First-principles data

At the DFT-r2SCAN level, Ba₅Mg₁₈Si₁₃ in P6̄2m shows an energy above the convex hull of 3 meV atom⁻¹, a cohesive energy per atom of 3.16 eV/atom, a D(E_F) of 0.11 per eV per atom, a band-structure Sommerfeld coefficient γ_band of 9.7 mJ/(mol K²) and a D_calc of 3.02 g cm⁻³.
At the DFT-r2SCAN level, Au₆Cu₂Mn in C2/m shows an energy above the convex hull of 37 meV atom⁻¹, a cohesive energy per atom of 3.60 eV/atom, a D(E_F) of 0.29 per eV per atom, a band-structure Sommerfeld coefficient γ_band of 6.12 mJ/(mol K²), a D_calc of 15.68 g cm⁻³ and a spin-orbit-corrected formation energy per atom of -0.108 eV/atom.
At the DFT-r2SCAN level, Nb5B2As in I4/mcm shows an energy above the convex hull of 0.0 meV atom⁻¹, a cohesive energy per atom of 6.68 eV/atom, a D(E_F) of 0.25 per eV per atom, a band-structure Sommerfeld coefficient γ_band of 4.64 mJ/(mol K²) and a D_calc of 8.14 g cm⁻³.
According to r2SCAN+U, NiO₆PbPu in P3̄1c has an energy above the convex hull of 91 meV atom⁻¹, a D(E_F) of 0.21 per eV per atom, a band-structure Sommerfeld coefficient γ_band of 4.59 mJ/(mol K²), a D_calc of 8.45 g cm⁻³ and a spin-orbit-corrected formation energy per atom of -1.810 eV/atom.
At the DFT-r2SCAN level, TaIr5Ga4 in P4/mmm shows an energy above the convex hull of 86 meV atom⁻¹, a cohesive energy per atom of 6.01 eV/atom, a D(E_F) of 0.26 per eV per atom, a band-structure Sommerfeld coefficient γ_band of 6.0 mJ/(mol K²), a D_calc of 16.61 g cm⁻³ and a spin-orbit-corrected formation energy per atom of -0.491 eV/atom.
At the DFT-r2SCAN level, Mo₁₄VW in Cmmm shows an energy above the convex hull of 0.0 meV atom⁻¹, a cohesive energy per atom of 5.75 eV/atom, a D(E_F) of 0.50 per eV per atom, a band-structure Sommerfeld coefficient γ_band of 18.9 mJ/(mol K²), a D_calc of 10.56 g cm⁻³ and a spin-orbit-corrected formation energy per atom of -0.030 eV/atom.
According to DFT-r2SCAN, CTa₄Te₅ in C2/m has an energy above the convex hull of 60 meV atom⁻¹, a cohesive energy per atom of 5.52 eV/atom, a D(E_F) of 0.32 per eV per atom, a band-structure Sommerfeld coefficient γ_band of 7.5 mJ/(mol K²), a D_calc of 9.72 g cm⁻³ and a spin-orbit-corrected formation energy per atom of -0.434 eV/atom.
According to DFT-r2SCAN, Y3Ir2Au in P4/mmm has an energy above the convex hull of 4 meV atom⁻¹, a cohesive energy per atom of 5.90 eV/atom, a D(E_F) of 0.42 per eV per atom, a band-structure Sommerfeld coefficient γ_band of 5.88 mJ/(mol K²), a D_calc of 11.19 g cm⁻³ and a spin-orbit-corrected formation energy per atom of -0.883 eV/atom.
At the DFT-r2SCAN level, CuGa₄PtY₂ in Amm2 shows an energy above the convex hull of 17 meV atom⁻¹, a cohesive energy per atom of 4.44 eV/atom, a D(E_F) of 0.27 per eV per atom, a band-structure Sommerfeld coefficient γ_band of 5.04 mJ/(mol K²), a D_calc of 8.29 g cm⁻³ and a spin-orbit-corrected formation energy per atom of -0.789 eV/atom.
At the DFT-r2SCAN level, CuNiZn₂ in P4/mmm shows an energy above the convex hull of 10 meV atom⁻¹, a cohesive energy per atom of 3.04 eV/atom, a D(E_F) of 0.42 per eV per atom, a band-structure Sommerfeld coefficient γ_band of 3.96 mJ/(mol K²) and a D_calc of 8.76 g cm⁻³.
At the DFT-r2SCAN level, Hf5AlPb2 in I4/mcm shows an energy above the convex hull of 0.0 meV atom⁻¹, a cohesive energy per atom of 5.39 eV/atom, a D(E_F) of 0.78 per eV per atom, a band-structure Sommerfeld coefficient γ_band of 14.64 mJ/(mol K²), a D_calc of 12.87 g cm⁻³ and a spin-orbit-corrected formation energy per atom of -0.273 eV/atom.
At the DFT-r2SCAN level, MnNi₅Pt₆ in Cmmm shows an energy above the convex hull of 13 meV atom⁻¹, a cohesive energy per atom of 5.28 eV/atom, a D(E_F) of 0.88 per eV per atom, a band-structure Sommerfeld coefficient γ_band of 25.0 mJ/(mol K²), a D_calc of 15.7 g cm⁻³ and a spin-orbit-corrected formation energy per atom of -0.221 eV/atom.
According to r2SCAN+rVV10, AgGeSeTe in P4mm has an energy above the convex hull of 60 meV atom⁻¹, a cohesive energy per atom of 3.21 eV/atom, a D(E_F) of 0.35 per eV per atom, a band-structure Sommerfeld coefficient γ_band of 3.32 mJ/(mol K²), a D_calc of 6.64 g cm⁻³ and a spin-orbit-corrected formation energy per atom of -0.097 eV/atom.
According to DFT-r2SCAN, GePdSr in P2₁/c has an energy above the convex hull of 0.0 meV atom⁻¹, a cohesive energy per atom of 4.06 eV/atom, a D(E_F) of 0.25 per eV per atom, a band-structure Sommerfeld coefficient γ_band of 1.77 mJ/(mol K²) and a D_calc of 6.27 g cm⁻³.
At the DFT-r2SCAN level, AuNb₂Ta₈ in C2/m shows an energy above the convex hull of 15 meV atom⁻¹, a cohesive energy per atom of 7.31 eV/atom, a D(E_F) of 0.81 per eV per atom, a band-structure Sommerfeld coefficient γ_band of 21.0 mJ/(mol K²), a D_calc of 15.44 g cm⁻³ and a spin-orbit-corrected formation energy per atom of -0.053 eV/atom.
At the DFT-r2SCAN level, Co₅Ga₇Sc in Imm2 shows an energy above the convex hull of 44 meV atom⁻¹, a cohesive energy per atom of 3.92 eV/atom, a D(E_F) of 0.45 per eV per atom, a band-structure Sommerfeld coefficient γ_band of 13.8 mJ/(mol K²) and a D_calc of 7.80 g cm⁻³.